We ran r²SCAN+rVV10, harmonic, at constant volume on Ga1 Ge1 Se1 (R-3m) and found that its Cv (r2SCAN, harmonic, T = 298 K) is 69.9 J/(mol K).
We ran r²SCAN, harmonic on ordered Hf0.2Zr0.8C (I4/mmm) (element: C) and found that its r2SCAN first phonon gap ω_top/ω_bottom (no gap = 1) is 1.25, its E_ZPE (r2SCAN) is 68.5 meV/atom, its S_vib(298 K, r2SCAN) is 35.0 J/(mol K), its average vibrational frequency of C (r2SCAN) is 531 cm⁻¹, its C-sublattice mean force constant at the r2SCAN level is 203 N/m and its r2SCAN rms vibrational amplitude of C per Cartesian direction at 0 K is 0.0523 Å.